ZnAs2 (#14) / DFT-r2SCAN / αe: 0.095 / polaronic binding energy of a conduction electron: 2.1 meV / polaron-renormalized electron effective mass: 0.15 m₀ / Fröhlich α (holes): 0.157 / hole-polaron binding energy Eb: 3.5 meV / polaron mass for holes: 0.26 m₀
HfZr2Ni4Bi2Sb2 (#121), calculated at 600 K / DFT-r2SCAN / cubic anharmonic force as a percentage of the harmonic force at classical thermal displacements: 19 / four-phonon share of heat-carrying phonon scattering in per cent: 5 / 100 × κC/(κP + κC): 6
Sr2CaCu3O6 (#123) / DFT-r2SCAN / elastic shear modulus: 46.8 GPa / Young's modulus E: 122 GPa / Poisson's ratio (μ): 0.30 / crystal density: 5.11 g/cm3 / B: 98.3 GPa / universal anisotropic index: 1.8
rutile ZnF2, Sc(Zn), growth conditions most conducive to defect formation / r²SCAN with HSE06 band edges (remark: further charges may be stable) / energy of formation for net charge +1 with the electron chemical potential at the VBM: -4.28 eV / energy of formation for net charge 0 with the electron chemical potential at the VBM: 1.01 eV